Calculated properties

4H-silicon carbide; r2SCAN; mean linear thermal expansion (100 K): 0.2 ppm/K; mean linear thermal expansion (200 K): 1.2 ppm/K; mean linear thermal expansion (300 K): 2.5 ppm/K; mean linear thermal expansion (400 K): 3.4 ppm/K; mean linear thermal expansion (500 K): 4.0 ppm/K; mean linear thermal expansion (700 K): 4.6 ppm/K [measured: linear thermal expansion coefficient 4 10⁻⁶/K (4H)]
Bi2OS2 [P4/nmm]; r2SCAN+rVV10; mean linear thermal expansion (1000 K): 15.8 ppm/K